La5InGe2 (I4/mcm)
functional: r2SCAN meta-GGA
energy above hull: 21 meV/atom
cohesive energy: 4.46 eV/atom
states at Fermi level: 0.82 per eV per atom
unenhanced Sommerfeld coefficient: 15.52 mJ/(mol K²)
density: 6.22 g/cm³